Sr2Pt2GaAl [Ibam] by PET-OMAD-S (machine-learned potential) -> unit cell volume (24 atoms) 544.0 Å³, volume per atom 22.67 Å³
Be2 Si1 Ta3 [Fddd] by DFT (r2SCAN) -> unit cell volume (96 atoms) 1308 Å³
Cu2 Ni1 Sr3 [Cmcm] by DFT (r2SCAN) -> unit cell volume 657.1 Å³, number of formula units Z 4, volume per atom 27.38 Å³
CuGaO2 (copper(I) gallium oxide) [C2/m] by DFT (r2SCAN) -> unit cell volume 87.79 Å³, number of formula units Z 2, volume per atom 10.97 Å³